Computed values

HfNiGe2 [P4/nmm]
functional: DFT (r2SCAN)
energy above the convex hull: 90 meV/atom
atomization energy per atom: 5.21 eV per atom
total DOS at the Fermi energy: 0.53 per eV per atom
γ_bare: 4.96 mJ/(mol K²)
theoretical density: 10.06 g/cc
SOC-corrected formation energy: -0.511 eV per atom

LaZnAl [C2/m]
functional: DFT (r2SCAN)
energy above the convex hull: 2 meV/atom
atomization energy per atom: 3.48 eV per atom
total DOS at the Fermi energy: 0.36 per eV per atom
γ_bare: 2.52 mJ/(mol K²)
theoretical density: 5.55 g/cc

Pd5Se8 [F-43m]
functional: DFT (r2SCAN)
energy above the convex hull: 45 meV/atom
atomization energy per atom: 3.43 eV per atom
total DOS at the Fermi energy: 0.31 per eV per atom
γ_bare: 9.4 mJ/(mol K²)
theoretical density: 6.70 g/cc

C10H12CdN4O4 [P-1]
functional: r²SCAN+rVV10
vibrational entropy at 50 K: 43 J/(mol K)
vibrational entropy at 100 K: 124 J/(mol K)
vibrational entropy at 200 K: 254 J/(mol K)
vibrational entropy at 298 K: 363 J/(mol K)
vibrational entropy at 600 K: 639 J/(mol K)
vibrational entropy at 1000 K: 924 J/(mol K)

Al2SiTe [I-42d]
functional: PET-OMAD-S (machine-learned potential)
lowest optical phonon frequency at Γ (imaginary shown as negative): 69.18 cm^-1
α_V/3 (300 K): 1.732 ppm/K
thermodynamic Grüneisen parameter γ_th at 300 K: 0.199
isobaric heat capacity at 300 K: 88.24 J/(mol K)
absolute entropy at 298.15 K: 119.68 J/(mol K)

Zr2RuZn3 [R-3m]
functional: DFT (r2SCAN)
energy above the convex hull: 85 meV/atom
atomization energy per atom: 4.06 eV per atom
total DOS at the Fermi energy: 0.55 per eV per atom
γ_bare: 7.86 mJ/(mol K²)
theoretical density: 8.13 g/cc

Ti4SiN3 [P63/mmc], element: Si
functional: r²SCAN, harmonic
r2SCAN first phonon gap ω_top/ω_bottom (no gap = 1): 1.07
zero-point energy (r2SCAN): 68.2 meV/atom
harmonic vibrational entropy at 298 K from r2SCAN: 134.4 J/(mol K)
r2SCAN Si-projected mean phonon frequency ⟨ω⟩: 239 cm^-1
mean force constant of Si (r2SCAN): 114 N/m
RMS displacement of Si along one axis at 0 K (r2SCAN): 0.0559 Å

Zn2GeSiAs4 [I-4]
functional: DFT (r2SCAN)
vibrational entropy at 50 K: 26.4 J/(mol K)
vibrational entropy at 100 K: 82.4 J/(mol K)
vibrational entropy at 200 K: 180.0 J/(mol K)
vibrational entropy at 298 K: 249.6 J/(mol K)
vibrational entropy at 600 K: 382.4 J/(mol K)
vibrational entropy at 1000 K: 483.2 J/(mol K)

PrOsPO [P4/nmm]
functional: DFT (r2SCAN)
remark: 4f levels left out
energy above the convex hull: 0.0 meV/atom
total DOS at the Fermi energy: 0.18 per eV per atom
γ_bare: 1.72 mJ/(mol K²)
theoretical density: 9.14 g/cc
SOC-corrected formation energy: -1.980 eV per atom

Rb2PdCl3F [Amm2]
functional: r²SCAN, harmonic
r2SCAN first phonon gap ω_top/ω_bottom (no gap = 1): 1.27
zero-point energy (r2SCAN): 28.2 meV/atom
harmonic vibrational entropy at 298 K from r2SCAN: 278.6 J/(mol K)

PtTaNbTe6 [Cm]
functional: PBEsol+DMFT
Sommerfeld coefficient γ: 5.121 mJ/(mol K²)

Ti2ZnN [Cmcm]
functional: PBEsol+DMFT at 600 K with a fixed double counting
minimum of the magnetic-ion character at the VBM and at the CBM (DMFT, 0 if gapless or if the gap is set by a wide band): 0.00 %
electronic heat capacity coefficient by DMFT: 6.08 mJ/(mol K²)

LaAu12 [I4/mmm]
functional: DFT (r2SCAN)
energy above the convex hull: 21 meV/atom
atomization energy per atom: 3.70 eV per atom
total DOS at the Fermi energy: 0.28 per eV per atom
γ_bare: 8.7 mJ/(mol K²)
theoretical density: 16.52 g/cc
SOC-corrected formation energy: -0.241 eV per atom

Cu3Al2Se6 [I-42d]
functional: DFT (r2SCAN)
energy above the convex hull: 92 meV/atom
atomization energy per atom: 3.59 eV per atom
total DOS at the Fermi energy: 0.70 per eV per atom
γ_bare: 18.1 mJ/(mol K²)
theoretical density: 4.88 g/cc

YScNi10 [Pmmm]
functional: DFT (r2SCAN)
energy above the convex hull: 8 meV/atom
atomization energy per atom: 4.83 eV per atom
total DOS at the Fermi energy: 0.72 per eV per atom
γ_bare: 20.3 mJ/(mol K²)
theoretical density: 7.75 g/cc

CuAu-type copper indium telluride (CuInTe2)
functional: DFT (PBEsol)
lowest optical phonon frequency at Γ (imaginary shown as negative): 45.78 cm^-1
α_V/3 (300 K): 7.943 ppm/K
thermodynamic Grüneisen parameter γ_th at 300 K: 0.904
isobaric heat capacity at 300 K: 97.36 J/(mol K)
absolute entropy at 298.15 K: 173.28 J/(mol K)
experimental value: CuInTe2 (I-42d): linear thermal expansion coefficient = 7.1 10⁻⁶/K, standard entropy = 180.8 J/(mol K) (298 K, integrated from measured Cp, low-temperature calorimetry)